First-principles data

[DFT (r2SCAN)] TiV5Sn2 (space group P-4m2): interband ε2 (3 eV) = 18, interband ε2 (5 eV) = 8.3
[DFT (r2SCAN)] Ga7Mg12Ca2 (space group P-3): states at the Fermi level = 0.34 per eV per atom
[hybrid DFT (HSE06)] FeGaO4 (space group I41md): volume = 9.5 Å³/atom
[DFT (r2SCAN)] YBaGe4N7 (space group P6_3mc) (remark: signs depend on the cell's orientation): piezoelectric strain coefficient (d15) = -0.4 pC/N, piezoelectric strain coefficient (d31) = -1.0 pC/N, piezoelectric strain coefficient (d33) = 1.7 pC/N
[r2SCAN+rVV10] La6GeBi2Te3 (space group C2/m): quadrupole coupling size (Bi) = 43.7 MHz, highest NQR line (Bi) = 7.26 MHz
[HSE06 + spin-orbit coupling] HgTl2GeTe4 (space group I-42m): undoped Seebeck coefficient with scattering by density of states (300 K) = -439 μV/K, undoped Seebeck coefficient with scattering by density of states (600 K) = -236 μV/K, undoped Seebeck coefficient with scattering by density of states (900 K) = -159 μV/K
[DFT (r2SCAN)] Ga2Ba2Ge2P (space group C2/m): shear modulus = 25.1 GPa, Young's modulus = 63.5 GPa, Poisson ratio = 0.27, density = 5.48 g/cm³, hydrostatic bulk modulus = 44.4 GPa, universal anisotropy index = 1.4
[hybrid DFT (HSE06)] Ba2Sb4SiS10 (space group P42/mbc): calculated least direct gap = 2.08 eV, calculated band gap with spin-orbit coupling = 2.06 eV, calculated least direct gap with spin-orbit coupling = 2.06 eV
[DFT (r2SCAN)] AlCu4 (space group P2_13): formation energy = -0.12 eV/atom
[r2SCAN+rVV10] amorphous Ta-Ba-Ge-Si-O (cation ratio Ta:Ba:Ge:Si = 55:19:15:11) (remark: a learned potential made the glass; this method failed its lab check; its conductivities tend to be low): Allen-Feldman thermal conductivity at 300 K = 0.527 W/(m K), thermal diffusivity at 300 K = 0.265 mm²/s
[HSE06 + spin-orbit coupling] Ag2SiP2 (space group I-42d): undoped conductivity over relaxation time (a, 300 K) = 6.9e-06 ×10¹⁸ per Ω m s, undoped conductivity over relaxation time (a, 600 K) = 0.0077 ×10¹⁸ per Ω m s, undoped conductivity over relaxation time (a, 900 K) = 0.10 ×10¹⁸ per Ω m s, undoped conductivity over relaxation time (c, 300 K) = 5.1e-06 ×10¹⁸ per Ω m s, undoped conductivity over relaxation time (c, 600 K) = 0.0054 ×10¹⁸ per Ω m s, undoped conductivity over relaxation time (c, 900 K) = 0.068 ×10¹⁸ per Ω m s
[DFT (r2SCAN)] La2FeGa2Ge4 (space group I4/mmm): shear modulus = 38.4 GPa, Young's modulus = 98.7 GPa, Poisson ratio = 0.29, density = 6.99 g/cm³, hydrostatic bulk modulus = 76.5 GPa, universal anisotropy index = 0.01
[DFT (r2SCAN)] Ru4MoZr5 (space group P4/mmm): permittivity at 633 nm (ε1) = 1.7, permittivity at 633 nm (ε2) = 25
[hybrid DFT (HSE06)] manganese metagermanate (space group Pbca): calculated least direct gap = 2.87 eV
[DFT (r2SCAN)] cohenite (iron carbide): site moments (C) = -0.17 μB
[DFT (r2SCAN)] CaRhAsF (space group P4/nmm): interband ε2 (3 eV) = 6.0, interband ε2 (5 eV) = 5.2